First-principles data

formula; symmetry; case; functional; result
ZnCr2O6; C2/m, monoclinic; -; r2SCAN+U; "centroid of the Zn-projected phonon DOS 134 cm^-1; centroid of the Cr-projected phonon DOS 402 cm^-1; centroid of the O-projected phonon DOS 445 cm^-1"
Pb3ZrTi2O9; Pmm2; -; DFT (r2SCAN); "Froehlich coupling parameter of the electron polaron 3.37; polaron binding energy E_pol (electron) 202 meV; polaron mass for electrons 4.1 m_0; averaged LO-phonon energy E_LO 58 meV"
La3Ga11; Immm, orthorhombic; -; DFT (r2SCAN); "electron occupation of the 4p subshell per gallium atom 1.9; mean energy of the filled gallium 4p states measured from the Fermi level -3.52 eV"
GaN; -; (O_N + H_i) complex; DFT (r2SCAN); trap level E_t − E_v (0/2+) 1.48 eV